Formula & Space group & Functional & Result \\
\hline
Nb$_{3}$W$_{2}$Mo$_{2}$ & P$\bar{1}$, #2 & DFT-r2SCAN & interband part of Im ε(ω) at a photon energy of 3 eV 19; interband part of Im ε(ω) at a photon energy of 5 eV 23 \\
tricopper silicide (Cu$_{3}$Si) & Pmm2, #25 & DFT-r2SCAN & interband part of Im ε(ω) at a photon energy of 0.5 eV 18; interband part of Im ε(ω) at a photon energy of 0.75 eV 22; interband part of Im ε(ω) at a photon energy of 1 eV 22; interband part of Im ε(ω) at a photon energy of 1.25 eV 29; interband part of Im ε(ω) at a photon energy of 1.5 eV 32; interband part of Im ε(ω) at a photon energy of 2 eV 16 \\
Sr$_{2}$Ir$_{3}$ZnSn$_{4}$ & P$\bar{4}$m2, #115 & DFT-r2SCAN & interband part of Im ε(ω) at a photon energy of 0.5 eV 78; interband part of Im ε(ω) at a photon energy of 0.75 eV 52; interband part of Im ε(ω) at a photon energy of 1 eV 33; interband part of Im ε(ω) at a photon energy of 1.25 eV 25; interband part of Im ε(ω) at a photon energy of 1.5 eV 19; interband part of Im ε(ω) at a photon energy of 2 eV 13 \\
BaNi$_{2}$SbAs & I4mm, #107 & DFT-r2SCAN & interband part of Im ε(ω) at a photon energy of 0.5 eV 33; interband part of Im ε(ω) at a photon energy of 0.75 eV 25; interband part of Im ε(ω) at a photon energy of 1 eV 17; interband part of Im ε(ω) at a photon energy of 1.25 eV 13; interband part of Im ε(ω) at a photon energy of 1.5 eV 7.8; interband part of Im ε(ω) at a photon energy of 2 eV 8.4 \\
ScPd7As2 & I4/mmm & DFT-r2SCAN & interband part of Im ε(ω) at a photon energy of 0.5 eV 42; interband part of Im ε(ω) at a photon energy of 0.75 eV 23; interband part of Im ε(ω) at a photon energy of 1 eV 17; interband part of Im ε(ω) at a photon energy of 1.25 eV 27; interband part of Im ε(ω) at a photon energy of 1.5 eV 27; interband part of Im ε(ω) at a photon energy of 2 eV 27 \\
Sc5Rh6Sn & Cmmm & DFT-r2SCAN & interband part of Im ε(ω) at a photon energy of 3 eV 8.0; interband part of Im ε(ω) at a photon energy of 5 eV 14 \\
antiperovskite La$_{3}$AlN & - & r²SCAN+rVV10 & interband part of Im ε(ω) at a photon energy of 3 eV 7.3; interband part of Im ε(ω) at a photon energy of 5 eV 8.2 \\
CaGaSi & P6$_{3}$/mmc, #194 & DFT-r2SCAN & interband part of Im ε(ω) at a photon energy of 3 eV 14; interband part of Im ε(ω) at a photon energy of 5 eV 7.7 \\